Calculated properties

| compound | symmetry | theory | remark | result |
|---|---|---|---|---|
| VSTe | P-3m1, No. 164 | PBE+D3(BJ) | - | unit cell volume 121.1 Å³; number of atoms in the cell 6 |
| Al4GaP4As | R3m, No. 160 | WC | - | volume of the unit cell (hexagonal axes) 635.9 Å³; number of formula units Z 3 |
| Yb3Ag4 | Immm | r²SCAN | - | unit cell volume 338.2 Å³; number of atoms in the cell 14 |
| UH3CPO5 | P-1, No. 2 | r2SCAN+rVV10 | - | conventional cell volume (Z = 2) 292.8 Å³ |
| P4SeTe5 | C2/m | HSE06 | - | volume of the unit cell 516.9 Å³; number of formula units Z 2; volume per atom 25.85 Å³ |
| TiO2 | Fd-3m, No. 227 | Buckingham (force field) | - | cell volume V (24 atoms) 611.8 Å³ |
| CsSc(SeO3)2 | Pnma | r2SCAN+rVV10 | - | unit cell volume 669.6 Å³; number of atoms in the cell 40 |
| ZnHg2MgSe4 | R3m, No. 160 | GAM | - | volume of the unit cell (hexagonal axes) 705.3 Å³; number of formula units Z 3; volume per atom 29.39 Å³ |
| NbSi4C5 | I-4m2, No. 119 | PBEsol | - | cell volume V 222.4 Å³; number of atoms in the cell 20; volume per atom 11.12 Å³ |
| Nb5Ti | P-6m2, No. 187 | r²SCAN | - | cell volume (Z = 1) 108.8 Å³ |
| In3GaN4 | Pm | PBEsol | doubtful: it relaxed to a cell whose proportions differ from the given one's by over 8% | volume of the conventional unit cell 115.1 Å³; number of formula units Z 1 |
| Mo2AlCsO8 | P-3m1, No. 164 | r²SCAN | - | unit-cell volume 217.6 Å³; number of atoms in the cell 12 |
| PrBaKTeS2 | Cmcm, No. 63 | r2SCAN+rVV10 | - | unit cell volume (24 atoms) 768.2 Å³; volume per atom 32.01 Å³ |
| V2WS6 | C2/m, No. 12 | r2SCAN+rVV10 | - | unit-cell volume (Z = 2) 320.0 Å³ |
| YMgAl4 | F-43m | r²SCAN | - | cell volume 465.5 Å³; number of atoms in the cell 24 |
| Hg4Nb2Ta8C5 | R-3m, No. 166 | r²SCAN | - | unit cell volume (hexagonal axes, 57 atoms) 906.9 Å³ |